SnSc4Te4 (space group C2/m) by PBEsol => cell volume 482.3 Å³, number of atoms in the cell 18
B2 RuNb by LDA+SOC => unit cell volume 30.71 Å³, number of atoms in the cell 2, volume per atom 15.35 Å³
La2AsTe (space group R-3m) by r2SCAN+SOC => cell volume (hexagonal axes) 383.3 Å³, number of atoms in the cell 12, volume per atom 31.94 Å³
HgBaP (space group P6_3/mmc) by PBEsol => unit cell volume (Z = 2) 162.8 Å³, volume per atom 27.14 Å³
Al2CuNaTe4 (space group C2/m) by r2SCAN+rVV10 => volume of the unit cell 958.7 Å³, number of formula units Z 4
PbB2HfO6 (space group R-3) by MS-B86bl => unit-cell volume (hexagonal axes, 30 atoms) 377.3 Å³
Cu3Co (space group Fm-3m) by PET-OMat-S (machine-learned potential) => unit cell volume (Z = 4) 185.6 Å³, volume per atom 11.60 Å³
AlAg2Ti (space group P4mm) by EAM (force field) => unit cell volume 69.22 Å³, number of atoms in the cell 4
AlScY2O6 (space group Fm-3m) by PBE => conventional cell volume (Z = 4) 459.0 Å³
TiHfN2 (space group P-6m2) by PBEsol => unit cell volume 42.61 Å³, number of atoms in the cell 4
SnGa (space group P-6m2) by PBEsol => volume of the unit cell 135.0 Å³, number of formula units Z 3
NbZr2NiTe6 (space group P-1) by r2SCAN => volume of the conventional unit cell (20 atoms) 587.4 Å³
Al12Mo (space group Im-3) by PBEsol => conventional cell volume 427.9 Å³, number of formula units Z 2
Sc3HfAl2C2 (space group P3m1) by LAK => unit-cell volume (Z = 1) 140.8 Å³, volume per atom 17.60 Å³
IrScO4 (space group P2_1/c) by r2SCANh => cell volume V 266.4 Å³, number of atoms in the cell 24
AuK5I2Br2 (space group Cm) by r2SCAN => unit cell volume (Z = 2) 793.7 Å³, volume per atom 39.69 Å³